DFT results

We ran hybrid DFT (HSE06) on the (-1 1 1) facet of C2H10Ga2Ge4N2O12 in #2 (outermost layer Ga, subsurface O, from the bulk band edges) and found that its surface ionization potential is 8.83 eV.
When a NbSe2(0001)/Ag2BaSnS4(001) junction is calculated with r²SCAN+rVV10, the minimum atom–atom distance between film and substrate is 2.86 Å and the interfacial dipole energy is 0.796 eV.
When Ba2CuAmO6 in #139 is calculated with DFT (r2SCAN), the theoretical band gap is 0.49 eV.
We ran r²SCAN+U+rVV10 on Fe2PdBr6Cl2 in #147 and found that its Cl-site Vzz is 10.2 ×10²¹ V/m², its EFG asymmetry parameter η at the Cl site is 0.00, its absolute value of the nuclear quadrupole coupling constant of chlorine is 20.2 MHz and its highest Cl NQR frequency is 10.1 MHz.
We ran DFT (r2SCAN) on MgPtAs in #216 and found that its unscreened Drude plasma frequency ħω_p is 5.94 eV, its lowest-energy plasmon is 16.78 eV, its plasmonic FOM (−Re ε/Im ε) at 633 nm is 0.26, its solar energy absorption of an opaque layer is 46 %, its luminous transmittance T_lum for a 10 nm thin film is 53 % and its mean interband ε″ (800–2500 nm) is 7.4.
When a PtCoO2(0001)/SnO2(101) junction is calculated with r²SCAN+rVV10 (remark: this method failed a lab check: work of separation), the work of interfacial separation is 3.97 J/m^2.
When Rh6CuNiAl4 in #139 is calculated with PBEsol+DMFT, the highest long-lived on-site d-electron moment in the paramagnetic (PM) phase is 0.789 Bohr magnetons and the highest instantaneous on-site magnetic moment of the d electrons is 1.152 Bohr magnetons.
When Cr on Zr's site in Pb4ZrTi3O12 in I4mm is calculated with hybrid DFT (HSE06), the (0/+) charge transition level above the VBM is 0.52 eV, the (0/+) charge transition level below the CBM is 2.81 eV, the (-/0) charge transition level above the VBM is 0.87 eV and the (-/0) charge transition level below the CBM is 2.46 eV.